DFT results

Compound	Symmetry	Method	Remark	Result
rhombohedral La2FeSn	No. 160	r2SCAN meta-GGA	not the ground state	magnetic moment 1.84 μB/formula unit
rhombohedral FeZnZr2O6	No. 146	HSE06 hybrid DFT	another spin order may be lower	total spin moment 4.0 μB/formula unit
hexagonal TiVAs	No. 189	GGA-PBEsol	another spin order may be lower	magnetic moment per formula unit 1.02 μB
Cd(IO3)2	Fdd2	r²SCAN+rVV10	-	magnetic moment per formula unit 0.00 μB